First-principles data

AlV2Se4 in Fd-3m by r2SCAN -> η$_{Q}$(Se) 0.11
Hf2Co3Ir in R-3m by r2SCAN -> η$_{Q}$(Hf) 0.00, V$_{zz}$(Co) 4.85 ×10²¹ V/m², η$_{Q}$(Co) 0.54
Cs2K2HgAs2 in R-3m by r2SCAN+rVV10 -> η$_{Q}$(Cs) 0.00, V$_{zz}$(K) 2.86 ×10²¹ V/m², η$_{Q}$(K) 0.00
Zn$_{2}$Ir$_{4}$ZrHf in P4/mmm by r2SCAN -> η$_{Q}$(Hf) 0.00, V$_{zz}$(Zr) 0.17 ×10²¹ V/m², η$_{Q}$(Zr) 0.00
OsYRa$_{2}$O$_{6}$ in Fm$\bar{3}$m by r2SCAN -> η$_{Q}$(O) 0.03, O NQCC (absolute value) 3.51 MHz, highest ν$_{NQR}$(O) 1.05 MHz
Pt$_{2}$FeTa in P4/mmm by r2SCAN -> η$_{Q}$(Ta) 0.00, V$_{zz}$(Fe) 3.85 ×10²¹ V/m², η$_{Q}$(Fe) 0.00
Pt$_{3}$Ru$_{2}$ in R$\bar{3}$m by r2SCAN -> η$_{Q}$(Ru) 0.00
EuLiK$_{2}$Cl$_{6}$ in Fm$\bar{3}$m by r2SCAN+rVV10 -> η$_{Q}$(Cl) 0.25, Cl NQCC (absolute value) 6.39 MHz, highest ν$_{NQR}$(Cl) 3.23 MHz
Ir$_{6}$Ru$_{5}$Co in Immm by r2SCAN -> η$_{Q}$(Co) 0.38
AuIrHf$_{2}$ in P4/mmm by r2SCAN -> η$_{Q}$(Hf) 0.00
AuRhHf$_{2}$ in P4/mmm by r2SCAN -> η$_{Q}$(Hf) 0.00, η$_{Q}$(Rh) 0.00
BiIrSr$_{4}$ in C2/c by r2SCAN -> η$_{Q}$(Bi) 0.16